First-principles data

Sc2InTe4 in Cmcm by r2SCAN+rVV10 => Sc 3d projected DOS at the Fermi level (states/eV per Sc atom) 0.17, In 5s projected DOS at the Fermi level (states/eV per In atom) 0.36, In 5p projected DOS at the Fermi level (states/eV per In atom) 0.048, Te 5s projected DOS at the Fermi level (states/eV per Te atom) 0.005, Te 5p projected DOS at the Fermi level (states/eV per Te atom) 0.12